[DFT-PBEsol] tetragonal Cd₂S₂SeZn (space group I-4m2, No. 119), +1% biaxial strain in the (001) plane, other dimensions held: energy relative to the unstrained cell = 1.488 meV/atom, mean in-plane stress, positive in tension = 1.262 GPa
[r2SCAN+rVV10] cubic AgH (space group F-43m, No. 216): density = 8.10 g/cm³, cohesive energy = 2.55 eV/atom
[DFT-r2SCAN] trigonal F₆Na₂Pt (space group P321, No. 150): density = 4.62 g/cm³, energy above competing phases = -164 meV/atom, cohesive energy = 3.76 eV/atom
[DFT-PBEsol] tetragonal CdS₂Zn (space group P-4m2, No. 115), -2.4% biaxial strain in the (001) plane: lattice constant a = 3.833 Å, lattice constant c = 5.830 Å, density = 4.689 g/cm³, mean distance to the nearest neighbour = 2.366 Å, shortest distance from Cd to its first shell of neighbours = 2.500 Å, longest distance from Cd to its first shell of neighbours = 2.500 Å
[DFT-r2SCAN] (100)-oriented epsilon-Cu₃Sb surface, 6.4 Å film: surface energy = 0.73 J/m²
[a learned potential, quasi-harmonic to first order, on a structure that the potential relaxed and DFT didn't] Cu2Ge2SiAs4 (space group I-4m2): thermal expansion along c at 300 K by a learned potential = 6.2 10⁻⁶/K
[DFT-r2SCAN] orthorhombic AsSiU₂ (space group Cmcm, No. 63): density = 10.01 g/cm³, cohesive energy = 5.34 eV/atom, states at Fermi level = 0.78 per eV per atom
[DFT-r2SCAN] triclinic Al₃Co₂Ge₂Re (space group P-1, No. 2): net moment = 0.10 μB per atom
[WC] trigonal AlCu₂Ru (space group P-3m1, No. 164), on the lattice of AgCu2Al: theoretical band gap = 0.00 eV
[DFT (LDA)] monoclinic S₄TaW (space group Cm, No. 8), ultrathin sheet, 1 layer: cleavage energy = 0.40 J/m²
[scattering in proportion to the density of states in r2SCAN with spin-orbit coupling] cubic Cl₆KNb (space group F-43m, No. 216), temperature: 600, doping: 21: Seebeck coefficient with 10²¹ electrons per cm³ at 600 K, with scattering in proportion to the density of states = -163 μV/K, Seebeck coefficient with 10²¹ holes per cm³ at 600 K, with scattering in proportion to the density of states = 179 μV/K
[r2SCAN+rVV10] cubic BiLiPt (space group F-43m, No. 216): density = 10.91 g/cm³, energy above competing phases = 40 meV/atom, cohesive energy = 3.86 eV/atom, states at Fermi level = 0.45 per eV per atom
[DFT-HSE06] orthorhombic AlCsF₆Mg (space group Imma, No. 74): net moment = 0.00 μB per atom
[DFT-PBEsol] L12 LaSn₃: lattice constant a = 4.733 Å, density = 7.752 g/cm³, mean distance to the nearest neighbour = 3.347 Å, mean distance from La to its 12 nearest neighbours = 3.347 Å [experimental value: a = 4.77 Å (L1_2)]
[DFT-PBEsol] InGaAlP3 (space group P3m1), +1% biaxial strain in the (0001) plane (remark: doubtful): static permittivity = 12.7
[DFT-r2SCAN] tetragonal Ir₂Si₂Sr (space group I4/mmm, No. 139): phonon-limited resistivity at 300 K along the best direction in r2SCAN = 11.18 μΩ cm, ratio of the highest to the lowest resistivity by direction in r2SCAN = 1.68, phonon-limited resistivity at 77 K by Ziman's formula in r2SCAN = 2.21 μΩ cm, rise of the phonon-limited resistivity with temperature at 300 K in r2SCAN = 0.381 % per K, Drude lifetime of the electrons at 300 K in r2SCAN = 18.0 fs, plasma energy in r2SCAN = 4.22 eV
[DFT-r2SCAN] orthorhombic O₆SrTa₂ (space group Pbam, No. 55): electronic permittivity = 4.37, lowest optical vibration = 53 cm⁻¹, highest vibration at Γ, with the longitudinal shift = 879 cm⁻¹, largest principal refractive index = 2.21, largest principal Born charge of Ta = 8.25 e
[r2SCAN+rVV10] orthorhombic Cs₂GeP₂ (space group Ibam, No. 72): theoretical band gap = 1.39 eV
[an optimally tuned hybrid (PBE-based, with a spin-orbit correction)] Tl2InBr3 (space group Cmcm): theoretical excess of the least direct gap over the band gap, by the optimally tuned hybrid = 0.00 eV
[DFT-PBEsol] cubic RuTaTiW (space group F-43m, No. 216), on the lattice of TaWMoRu: elastic constant C44 = 70.35 GPa, Drude plasma energy (mean over directions) = 5.352 eV, resistivity times mean free path, ρλ (mean over directions) = 11.74 10⁻¹⁶ Ω m², Poisson's ratio (Hill average) = 0.346, longitudinal speed of sound in a polycrystal = 5.008 km/s, transverse speed of sound in a polycrystal = 2.429 km/s
[r2SCAN+U] tetragonal LiMnO₂ (space group I4₁/amd, No. 141): largest altermagnetic splitting = 0.31 eV, mean altermagnetic splitting = 0.076 eV
[r2SCAN+rVV10] In2VTe4 (space group P-3m1) (remark: the magnetic order is undecided): net moment = 0.00 μB per atom
[r2SCAN+rVV10] trigonal Cu₂GeI₂Te (space group P3m1, No. 156): energy of formation = -0.10 eV per atom
[HSEsol] rhombohedral RbSe₂Y (space group R-3m, No. 166): theoretical least direct gap = 3.53 eV, density = 4.65 g/cm³, energy above competing phases = -160 meV/atom
[DFT-HSE06] zinc blende GeSi: theoretical band gap = 1.11 eV [experimental value: Si0.5Ge0.5 (alloy, amorphous): optical gap 1.45 eV (film, hydrogenated a-Si,Ge:H, about 50 at.% Ge, glow discharge, Tauc plot)]
[r2SCAN+U] LiAg2CoF6 (space group C2/m): density = 5.64 g/cm³, energy above competing phases = -5 meV/atom
[r2SCAN+rVV10] tetragonal BaSe₃ (space group P-42₁m, No. 113): static permittivity = 13.3
[DFT-r2SCAN] orthorhombic In₃Pt₅ (space group Immm, No. 71): density = 14.88 g/cm³, cohesive energy = 4.93 eV/atom, states at Fermi level = 0.398 per eV per atom
[DFT-r2SCAN] V4Al (space group I4/mmm), no spin: bulk modulus = 173 GPa
[G0W0 with spin-orbit coupling] trigonal Ag₂I₆Te (space group P-31m, No. 162): theoretical band gap = 1.71 eV
[DFT-r2SCAN] Ra2BiInO5 (space group Cc): density = 8.00 g/cm³, energy above competing phases = 72 meV/atom, cohesive energy = 4.47 eV/atom
[PBE0] Na2CdO2 (space group Pbcn): band gap by PBE0 = 3.07 eV